Calculations on Na3Ca2TeO6 (C2/m) with DFT (r2SCAN) yield an energy above hull of 90 meV/atom, a cohesive energy of 4.32 eV/atom, a states at Fermi level of 0.14 per eV per atom, an unenhanced Sommerfeld coefficient of 4.0 mJ/(mol K²), a density of 3.88 g/cm³ and a formation energy with spin-orbit coupling of -2.093 eV/atom. With DFT (r2SCAN), we obtain for Ag3Au3Ga2 intermetallic (Cmcm) an energy above hull of 60 meV/atom, a cohesive energy of 3.15 eV/atom, a states at Fermi level of 0.27 per eV per atom, an unenhanced Sommerfeld coefficient of 5.12 mJ/(mol K²), a density of 12.28 g/cm³ and a formation energy with spin-orbit coupling of -0.084 eV/atom. Calculations on ZrNi4In intermetallic (F-43m) with DFT (r2SCAN) yield an energy above hull of 0.0 meV/atom, a cohesive energy of 4.83 eV/atom, a states at Fermi level of 0.79 per eV per atom, an unenhanced Sommerfeld coefficient of 11.16 mJ/(mol K²) and a density of 9.06 g/cm³. Calculations on Pd4Ag4Au intermetallic (I4/mmm) with DFT (r2SCAN) yield an energy above hull of 9 meV/atom, a cohesive energy of 3.56 eV/atom, a states at Fermi level of 0.34 per eV per atom, an unenhanced Sommerfeld coefficient of 7.29 mJ/(mol K²), a density of 12.03 g/cm³ and a formation energy with spin-orbit coupling of -0.087 eV/atom. Calculations on Eu3SbN (Pm-3m) with r2SCAN+rVV10 yield an energy above hull of 0.0 meV/atom, a cohesive energy of 4.24 eV/atom, a states at Fermi level of 0.63 per eV per atom, an unenhanced Sommerfeld coefficient of 7.45 mJ/(mol K²), a density of 7.94 g/cm³ and a formation energy with spin-orbit coupling of -1.298 eV/atom. Calculations on the nickel gallium arsenide Ni8GaAs2 (C2/m) with DFT (r2SCAN) yield an energy above hull of 51 meV/atom, a cohesive energy of 4.36 eV/atom, a states at Fermi level of 0.68 per eV per atom, an unenhanced Sommerfeld coefficient of 17.6 mJ/(mol K²) and a density of 8.98 g/cm³. Measurements on EuS (Fm-3m) find a cohesive energy of 204.8 kcal/mol (298 K). Measurements on EuS (cubic, Fm-3m) find a density of 5.75 g/cm³ (theoretical density). Calculations on EuS (Pm-3m) with DFT (r2SCAN) yield an energy above hull of 334 meV/atom, a cohesive energy of 4.69 eV/atom, a states at Fermi level of 0.26 per eV per atom, an unenhanced Sommerfeld coefficient of 1.22 mJ/(mol K²) and a density of 6.65 g/cm³. With DFT (r2SCAN), we obtain for Y2Ru2Zn intermetallic (Immm) an energy above hull of 8 meV/atom, a cohesive energy of 4.82 eV/atom, a states at Fermi level of 0.67 per eV per atom, an unenhanced Sommerfeld coefficient of 7.90 mJ/(mol K²) and a density of 7.43 g/cm³. With DFT (r2SCAN), we obtain for the sodium copper arsenide Na3CuAs3 (C2/m) an energy above hull of 20 meV/atom, a cohesive energy of 2.68 eV/atom, a states at Fermi level of 0.25 per eV per atom, an unenhanced Sommerfeld coefficient of 4.06 mJ/(mol K²) and a density of 4.09 g/cm³. Calculations on the yttrium silver silicide Y3Ag2Si3 (Cmcm) with DFT (r2SCAN) yield an energy above hull of 43 meV/atom, a cohesive energy of 4.68 eV/atom, a states at Fermi level of 0.23 per eV per atom, an unenhanced Sommerfeld coefficient of 4.32 mJ/(mol K²) and a density of 5.74 g/cm³. Calculations on Hg2GeSiAs4 (I-4) with r2SCAN+rVV10 yield an energy above hull of 47 meV/atom, a cohesive energy of 2.84 eV/atom, a states at Fermi level of 0.001 per eV per atom, an unenhanced Sommerfeld coefficient of 0.024 mJ/(mol K²), a density of 6.82 g/cm³ and a formation energy with spin-orbit coupling of -0.031 eV/atom. Calculations on La2RuAgIn intermetallic (P2_1/m) with DFT (r2SCAN) yield an energy above hull of 44 meV/atom, a cohesive energy of 4.28 eV/atom, a states at Fermi level of 0.59 per eV per atom, an unenhanced Sommerfeld coefficient of 6.95 mJ/(mol K²) and a density of 7.63 g/cm³.